Formula, System, Theory, Remark, Vertical level above valence band (charge +1 to +2) [eV], Vertical level below conduction band (charge +1 to +2) [eV]
amorphous Si3N4, "interstitial Ag, mean over sites", DFT-HSE06, this method missed its lab check in oxides; a learned potential made the glass; only 2 of 6 sites gave a value, -0.77, 4.93